When CsLi(N3)2 (P21/m) is calculated with r2SCAN+rVV10, the density is 2.60 g/cm³ and the cohesive energy is 4.12 eV/atom.
When Co2SmN2 (I4/mmm, no. 139) is calculated with r2SCAN (remark: 4f moments left out), the largest atomic moment is 2.15 μB, the magnetisation is 0.00 T, the size of the spin polarisation at Fermi level is 0.0 % and the lead of parallel spins over the best other order is -18 meV per magnetic atom.
When ZrCe4O10 (R-3m, no. 166) is calculated with r2SCAN, the shear modulus is 84 GPa and the Young's modulus is 221 GPa.
We ran r2SCAN+rVV10 on ScNHI (Cmcm, no. 63) and found that its density is 3.93 g/cm³, its energy above competing phases is 72 meV/atom and its cohesive energy is 4.53 eV/atom.